First-principles data

compound	space group	theory	anisotropic Eliashberg Tc with SOC [K]
BiNb6	P4/nmm	anisotropic Eliashberg theory in PBEsol, with spin-orbit coupling	10.0